{"formula": "yttrium oxycyanamide", "sg": "P-3m1, No. 164", "xc": "DFT-r2SCAN", "CBM effective mass [m_e]": 0.82}
{"formula": "KCsAs2P", "sg": "Fmmm, No. 69", "xc": "r2SCAN+rVV10", "zz component of the Cs electric-field-gradient tensor in its principal axis system [×10²¹ V/m²]": 7.03, "asymmetry parameter η of the Cs EFG tensor": 0.56, "unsigned quadrupole coupling constant (QCC) of Cs [MHz]": 0.583, "highest zero-field quadrupole resonance frequency of the Cs nuclei [MHz]": 0.121, "zz component of the K electric-field-gradient tensor in its principal axis system [×10²¹ V/m²]": 1.17, "asymmetry parameter η of the K EFG tensor": 0.05}
{"formula": "W in place of Ti at the interface of C49-TiSi2(010) on Si0.5Ge0.5(001)", "case": "1.62×10¹⁴ per cm²", "xc": "DFT-r2SCAN", "remark": "an idealized interface; this method failed its lab check", "electron barrier height [eV]": 0.35, "valence-band Schottky barrier [eV]": 0.24}
{"formula": "NaCaB5O6(OH)6·5H2O", "sg": "P-1, No. 2", "xc": "r2SCAN+rVV10 shifted to the HSE06 gap", "direct optical absorption onset E_onset at 1 μm⁻¹ [eV]": 7.79, "calculated onset energy in excess of the band gap E_g [eV]": 0.61, "direct optical absorption onset E_onset at 10 μm⁻¹ [eV]": 9.01, "α_dir(589 nm) [per μm]": 0.00, "ideal solar cell efficiency η (thickness L = 0.5 μm, direct absorption) [%]": 0.0}